First-principles data

CuLu₃SiS₇ (P6₃); r²SCANh; unit cell volume 464.2 Å³; number of atoms in the cell 24
ordered Sc₀.₅Ga₀.₅N (P3m1); DFT-PBEsol; unit-cell volume (4 atoms) 51.01 Å³; volume per atom 12.75 Å³
B2 PuS; SevenNet-0 (machine-learned potential); unit cell volume 42.61 Å³; number of formula units Z 1
NiZr₂Sb (Amm2); MACE-MPA-0 (machine-learned potential); cell volume (Z = 2) 158.1 Å³
MoSe₂ (C2/m); DFT (LDA); cell volume V (12 atoms) 236.8 Å³; volume per atom 19.73 Å³
Zn₂Ir₃Ge (P-62m); DFT-r2SCAN; cell volume (6 atoms) 84.66 Å³; volume per atom 14.11 Å³
CoP₃ (Im-3); DFT-r2SCAN; cell volume (Z = 8) 454.7 Å³
Sn₂Ni₂TiZr (Pm); DFT-r2SCAN; unit-cell volume 435.1 Å³; number of formula units Z 4
AlNdCaO₄ (Pnma); DFT-r2SCAN; cell volume (28 atoms) 409.4 Å³
BiInK₂IBr₅ (P1); DFT-HSE06; cell volume V 412.6 Å³; number of formula units Z 1
Cu2NiAl3 (P4/mmm); optB88-vdW; cell volume 77.11 Å³; number of atoms in the cell 6; volume per atom 12.85 Å³
Rh₇W (Fm-3m); DFT-r2SCAN; cell volume 445.1 Å³; number of atoms in the cell 32
GaAlP₂ (P3m1); PET-MAD-S 1.6 (machine-learned potential); cell volume V 81.72 Å³; number of formula units Z 1
CuBaLiSiTe₄ (I-4); HSEsol; unit cell volume (16 atoms) 477.9 Å³
KYSe2 (R-3m); r²SCAN+rVV10; unit-cell volume (hexagonal axes) 342.5 Å³; number of formula units Z 3; volume per atom 28.54 Å³
C15 Cr₂Nb; DFT-r2SCAN; cell volume V 330.5 Å³; number of formula units Z 8; volume per atom 13.77 Å³